According to DFT (PBEsol), Ga2PAs (C2/m) has a unit cell volume of 345.2 Å³, a number of formula units Z of 4 and a volume per atom of 21.57 Å³.
According to DFT (r2SCAN), Sc4BP2 (I4/mmm, no. 139) has a unit cell volume (Z = 2) of 262.6 Å³.
At the LDA+U level, rock-salt zinc oxide shows a unit cell volume of 70.52 Å³, a number of atoms in the cell of 8 and a volume per atom of 8.816 Å³.
At the CHGNet 0.3.0 (machine-learned potential) level, beta′-MgAg shows a unit cell volume (Z = 1) of 37.23 Å³ and a volume per atom of 18.61 Å³.
According to DFT (PBEsol), Ga3AlP3Sb (R3m, no. 160) has a unit cell volume (hexagonal axes) of 531.7 Å³ and a number of formula units Z of 3.
At the DFT (r2SCAN) level, GaAlB2As4 (Cm) shows a unit cell volume of 286.7 Å³ and a number of formula units Z of 2.
At the DFT (PBEsol) level, Cd2PbSiAs4 (I-42m, no. 121) shows a unit cell volume of 423.1 Å³, a number of formula units Z of 2 and a volume per atom of 26.45 Å³.
According to DFT (r2SCAN), LuZnSn2 (P4/nmm, no. 129) has a unit cell volume of 177.8 Å³ and a number of atoms in the cell of 8.
According to PET-OMat-S (machine-learned potential), Sc3Cu2Zn (P4/mmm, no. 123) has a unit cell volume of 106.4 Å³ and a number of formula units Z of 1.
At the DFT (PBEsol) level, In2GaAlS6 (P-6m2, no. 187) shows a unit cell volume of 206.5 Å³, a number of formula units Z of 1 and a volume per atom of 20.65 Å³.
At the DFT (r2SCAN) level, orthorhombic Sr2ScGaO5 shows a unit cell volume of 510.1 Å³ and a number of atoms in the cell of 36.
At the PET-MAD-S 1.6 (machine-learned potential) level, ScLa2Y (I-4m2) shows a unit cell volume of 261.9 Å³, a number of formula units Z of 2 and a volume per atom of 32.74 Å³.
According to DFT (r2SCAN), Pb3SnSe4 (P4/mmm, no. 123) has a unit cell volume of 231.8 Å³ and a number of formula units Z of 1.
According to r²SCAN+rVV10, WMo2Te2Se4 (P3m1) has a unit cell volume (9 atoms) of 206.1 Å³.
At the SevenNet-0 (machine-learned potential) level, Ti6Ni2N (C2/m) shows a unit cell volume of 246.9 Å³, a number of atoms in the cell of 18 and a volume per atom of 13.71 Å³.
According to r²SCAN0, K2RbLaI6 (R3, no. 146) has a unit cell volume (hexagonal axes) of 1538 Å³ and a number of formula units Z of 3.